Calculations on monoclinic Ge4S3Te (C2/c, No. 15) with PET-OMat-S (machine-learned potential) (remark: doubtful: it relaxed to a cell whose proportions differ from the given one's by over 8%) yield a conventional cell volume of 763.3 Å³ and a number of formula units Z of 4.
With r2SCAN+rVV10, we obtain for orthorhombic rubidium plutonium chloride RbPu2Cl7 (Cmmm, No. 65) a conventional cell volume of 644.6 Å³ and a number of formula units Z of 2.
Calculations on KCuZrS3 (Cmcm) with CHGNet 0.3.0 (machine-learned potential) yield a conventional cell volume of 529.2 Å³ and a number of atoms in the cell of 24.
Calculations on HgO2 (Pa-3) with LDA yield a conventional cell volume (12 atoms) of 160.0 Å³.
Calculations on rhombohedral BaSr2TiWO8 (R3m, No. 160) with PBEsol yield a conventional cell volume (hexagonal axes, 39 atoms) of 605.8 Å³.
Calculations on tetragonal praseodymium holmium silicide Pr2HoSi2 (P4/mbm, No. 127) with r2SCAN yield a conventional cell volume of 259.2 Å³ and a number of formula units Z of 2.
Calculations on B2 rhodium aluminide (Pm-3m, No. 221) with MACE-MPA-0 (machine-learned potential) yield a conventional cell volume of 27.03 Å³, a number of atoms in the cell of 2 and a volume per atom of 13.51 Å³.
Calculations on cubic cobalt iron silicide Co2FeSi (Pm-3m, No. 221) with PET-OMat-S (machine-learned potential) yield a conventional cell volume (16 atoms) of 176.6 Å³.
With MACE-MPA-0 (machine-learned potential), we obtain for orthorhombic cesium platinum telluride Cs2PtTe2 (Immm, No. 71) a conventional cell volume of 394.4 Å³ and a number of formula units Z of 2.
Calculations on InAlP2 (P3m1) with PBEsol yield a conventional cell volume of 91.23 Å³, a number of formula units Z of 1 and a volume per atom of 22.81 Å³.
With HSE06+D3, we obtain for monoclinic AsSeI (P21/c, No. 14) a conventional cell volume (Z = 4) of 332.2 Å³ and a volume per atom of 27.68 Å³.
Calculations on tetragonal Ga2AsSb (P-4m2, No. 115) with PBE+D4 yield a conventional cell volume (8 atoms) of 206.9 Å³ and a volume per atom of 25.86 Å³.
Calculations on ThSi2-type yttrium disilicide (I41/amd, No. 141) with PET-OMat-S (machine-learned potential) yield a conventional cell volume (12 atoms) of 231.4 Å³.
With r2SCAN, we obtain for ZnAl2Se4 (I-42m) a conventional cell volume (14 atoms) of 335.6 Å³ and a volume per atom of 23.97 Å³.
Calculations on cubic nickel scandium oxide Ni2Sc2O7 (Fd-3m, No. 227) with r2SCAN yield a conventional cell volume of 843.9 Å³ and a number of atoms in the cell of 88.
With r2SCAN+U, we obtain for monoclinic ZnMnGe2O6 (C2/c, No. 15) a conventional cell volume of 492.8 Å³ and a number of formula units Z of 4.